First-principles data

crystal; space group; theory; result
orthorhombic AgPd2Ca2; Immm, #71; r²SCAN; "energy above hull 0.0 meV/atom; cohesive energy 3.66 eV/atom; states at Fermi level 0.30 per eV per atom; unenhanced Sommerfeld coefficient 3.55 mJ/(mol K²); density 6.11 g/cm³"
cubic Zn4B6O12Te; I-43m, #217; r²SCAN; "vibrational entropy (50 K) 18 J/(mol K); vibrational entropy (100 K) 71 J/(mol K); vibrational entropy (200 K) 193 J/(mol K); vibrational entropy (298 K) 306 J/(mol K); vibrational entropy (600 K) 596 J/(mol K); vibrational entropy (1000 K) 856 J/(mol K)"